Simulation summary

When La2Pt4CuAl3 in P-4m2 is calculated with DFT (r2SCAN), the lanthanum 5d occupation number per atom is 2.1, the EF-referenced center of mass of the occupied La 5d partial DOS is -2.86 eV, the lanthanum 4f occupation number per atom is 0.2, the EF-referenced center of mass of the occupied La 4f partial DOS is -2.27 eV, the platinum 5d occupation number per atom is 9.0 and the EF-referenced center of mass of the occupied Pt 5d partial DOS is -3.83 eV. We ran DFT (r2SCAN) on Cu4La3P4F2 in I4/mmm and found that its interband imaginary permittivity ε″ at 3 eV is 15 and its interband imaginary permittivity ε″ at 5 eV is 6.6. We ran HSE06 + SOC on Sb2TeSe2 in R-3m and found that its intrinsic σ/τ at 300 K is 5.7e-05 ×10¹⁸ per Ω m s and its intrinsic σ/τ at 900 K is 0.40 ×10¹⁸ per Ω m s. We ran DFT (r2SCAN) on Mg5Pt2Ag in Pbam and found that its calculated bandgap energy is 0.0 eV. We ran DFT (r2SCAN) on CaZrS3O12 in R3c and found that its average volume per atom is 16 Å^3/atom. When TaTi2YO8 in I-4m2 is calculated with DFT (r2SCAN) (remark: without LO-TO splitting), the ω_max(Γ) is 903 1/cm. We ran DFT (r2SCAN) on SrPdV2O8 in P-3m1 and found that its energy above the ground-state hull is 70 meV per atom, its atomization energy per atom is 5.32 eV per atom and its ρ_calc is 3.98 g/cm³. We ran HISS on AgPdY2 in P4/mmm and found that its density of states N(E) averaged over approximately EF ± 0.4 eV is 0.554 states/eV per atom. We ran MACE-MPA-0 (machine-learned potential) on AgLiSO4 in I-4 and found that its stiffness matrix element C44 is 11.14 GPa, its Poisson's ratio (Voigt–Reuss–Hill average) is 0.381, its longitudinal sound velocity vl (polycrystalline) is 4.003 km s⁻¹, its S-wave velocity of the polycrystalline material is 1.758 km s⁻¹ and its Debye temperature from elastic constants is 240.6 K. When monoclinic CrLi3F6 is calculated with r2SCAN+U shifted to the HSE06 gap, the refractive index for 589 nm light polarised at an angle of 13° to the a-axis is 1.45, the principal refractive index at 589 nm (axis inclined 18° to c) is 1.47 and the refractive index for 589 nm light polarised parallel to the b-axis is 1.47. When the (116) surface of ZrIn2 in I41/amd (ending in ZrIn2 over ZrIn2) is calculated with DFT (r2SCAN), the work function is 4.2 eV. We ran a learned potential (on structures that it relaxed and DFT didn't) on cadmium ferrite (Fe2CdO4) (ion: Cu, by: interstitial, directions: 1) (remark: here with no correction for the supercell's size) and found that its lowest barrier to long-range interstitial Cu migration from a machine-learned interatomic potential is 0.289 eV. We ran r2SCAN+rVV10 on Ba2SbCl in Pnma and found that its Cl quadrupolar coupling magnitude is 2.57 MHz and its highest zero-field quadrupole resonance frequency of the Cl nuclei is 1.34 MHz. We ran DFT (PBEsol) on Al7Hf in Fm-3m and found that its ρ(300 K) is 16 μΩ-cm. We ran r2SCAN+rVV10 with HSE06 band edges on the AgAlSe2(101)/InGaZnO4(11-20) interface and found that its band offset VBM(AgAlSe2) − VBM(InGaZnO4) is 1.79 eV and its band offset CBM(AgAlSe2) − CBM(InGaZnO4) is 1.12 eV. We ran DFT (r2SCAN) on YBCO-247 (Ba4Y2Cu7O15) and found that its elastic constant C11 is 265 GPa, its elastic constant C12 is 74.5 GPa, its elastic constant C13 is 118 GPa, its elastic constant C22 is 158 GPa, its elastic constant C23 is 59.3 GPa and its elastic constant C33 is 227 GPa. We ran hybrid DFT (HSE06) on N on O's site in spinel ZnIn2O4 in Fd-3m and found that its transition level ε(+1/0) measured from the VBM is 1.17 eV, its transition level ε(+1/0) measured down from the CBM is 1.78 eV, its transition level ε(0/−1) measured from the VBM is 1.96 eV and its transition level ε(0/−1) measured down from the CBM is 0.99 eV. When UCs2As2S6 in C2/m is calculated with r2SCAN+rVV10, the nearest-neighbour bond length d(As–S) is 2.24 Å, the nearest-neighbour bond length d(U–S) is 2.40 Å and the nearest-neighbour bond length d(Cs–S) is 3.50 Å. When Ga2La6Si in Immm is calculated with DFT (r2SCAN), the smallest gallium–gallium separation d_min is 2.55 Å, the nearest-neighbour bond length d(La–Ga) is 3.11 Å and the nearest-neighbour bond length d(La–Si) is 3.16 Å. When GaSrSi in P-6m2 is calculated with DFT (r2SCAN), the wavelength of the reflectance dip is 630 nm and the R at the reflectance dip is 30 %. We ran PET-OMat-S+D3(BJ) (machine-learned potential) on ZnCd3Se4 in R3m and found that its lowest optical-branch frequency at the BZ center (negative for an imaginary mode) is 26.57 1/cm. We ran DFT (r2SCAN) on NbLi7O6 in R3 and found that its band-gap shift per unit pressure is 13.6 meV/GPa, its calculated volumetric deformation potential of the energy gap is -1.39 eV, its calculated rate of change of the minimum vertical gap with the natural logarithm of volume is -2.23 eV and its bulk modulus of elasticity is 102 GPa. When Y4GeTeS2 in P2/m is calculated with DFT (r2SCAN), the elastic constant C44 is 61.9 GPa, the elastic constant C55 is 62.6 GPa, the elastic constant C66 is 52.2 GPa, the elastic constant C15 is -19.6 GPa, the elastic constant C25 is 19.2 GPa and the elastic constant C35 is 4.6 GPa. When inverse spinel SnMg2O4 in Imma is calculated with DFT (r2SCAN), the shear modulus is 74.9 GPa, the Young modulus is 192 GPa, the Poisson ratio is 0.28, the ρ_calc is 4.76 g/cm³, the bulk modulus of elasticity is 146 GPa and the elastic anisotropy index Aᵁ is 0.59. In experiments on SnMg2O4 (spinel, Fd-3m), the density is 4.864 g/cm³ (X-ray density).